{"formula": "Ce2US6", "sg": "Immm", "xc": "DFT (r2SCAN)", "d_NN(U–S) [Å]": 2.78, "d_NN(Ce–S) [Å]": 2.82}
{"formula": "LaVSi", "sg": "P4/nmm", "xc": "DFT (r2SCAN)", "d_NN(V–Si) [Å]": 2.52, "d_NN(La–Si) [Å]": 3.06}
{"formula": "La3Pd2Ge7", "sg": "P2/m", "xc": "DFT (r2SCAN)", "d_NN(Pd–Ge) [Å]": 2.48, "Ge–Ge nearest-neighbor distance [Å]": 2.59, "d_NN(La–Ge) [Å]": 3.12}
{"formula": "LaGaO3", "sg": "Imma", "xc": "DFT (r2SCAN)", "d_NN(Ga–O) [Å]": 1.97, "d_NN(La–O) [Å]": 2.40}
{"formula": "C17H12BrN3O6", "sg": "P-1", "xc": "r²SCAN+rVV10", "d_NN(C–H) [Å]": 1.08, "d_NN(O–N) [Å]": 1.22, "C–C nearest-neighbor distance [Å]": 1.37, "d_NN(C–Br) [Å]": 1.91}
{"formula": "La2YMg9", "sg": "R-3m", "xc": "DFT (r2SCAN)", "Mg–Mg nearest-neighbor distance [Å]": 3.00, "d_NN(Y–Mg) [Å]": 3.52, "d_NN(La–Mg) [Å]": 3.57}
{"formula": "Cm3Si2S8I", "sg": "C2/c", "xc": "DFT (r2SCAN)", "d_NN(Si–S) [Å]": 2.11, "minimum Cm–S interatomic distance [Å]": 2.87, "minimum Cm–I interatomic distance [Å]": 3.20}
{"formula": "AlSnSbO6", "sg": "P-31c", "xc": "DFT (r2SCAN)", "d_NN(Al–O) [Å]": 1.90, "d_NN(Sb–O) [Å]": 1.98, "d_NN(Sn–O) [Å]": 2.09}
{"formula": "La3Zn2Ge", "sg": "P-3m1", "xc": "DFT (r2SCAN)", "d_NN(La–Zn) [Å]": 3.12, "d_NN(La–Ge) [Å]": 3.22}
{"formula": "In2Bi", "sg": "Fmmm", "xc": "r²SCAN+rVV10", "In–In nearest-neighbor distance [Å]": 3.24, "d_NN(In–Bi) [Å]": 3.36}
{"formula": "Ca3Au4Ga4", "sg": "Immm", "xc": "DFT (r2SCAN)", "Ga–Ga nearest-neighbor distance [Å]": 2.50, "d_NN(Au–Ga) [Å]": 2.54, "d_NN(Ca–Au) [Å]": 3.18, "d_NN(Ca–Ga) [Å]": 3.24}
{"formula": "BaAuGa2Si", "sg": "Imm2", "xc": "DFT (r2SCAN)", "d_NN(Ga–Si) [Å]": 2.58, "d_NN(Au–Si) [Å]": 2.60, "d_NN(Ba–Ga) [Å]": 3.43}
{"formula": "V3CrAl", "sg": "C2/m", "xc": "DFT (r2SCAN)", "d_NN(V–Cr) [Å]": 2.48, "V–V nearest-neighbor distance [Å]": 2.53, "d_NN(Cr–Al) [Å]": 2.67}
{"formula": "Ti8Ta2Nb", "sg": "C2/m", "xc": "DFT (r2SCAN)", "Ti–Ti nearest-neighbor distance [Å]": 2.74, "d_NN(Ti–Ta) [Å]": 2.76, "d_NN(Ti–Nb) [Å]": 2.77}
{"formula": "K2Sc2SnO6", "sg": "C2/m", "xc": "DFT (r2SCAN)", "d_NN(Sn–O) [Å]": 2.08, "d_NN(Sc–O) [Å]": 2.12, "d_NN(K–O) [Å]": 2.75}
{"formula": "Li2PuSnBr8", "sg": "P-1", "xc": "r²SCAN+rVV10", "d_NN(Li–Br) [Å]": 2.49, "d_NN(Pu–Br) [Å]": 2.73, "d_NN(Sn–Br) [Å]": 2.90}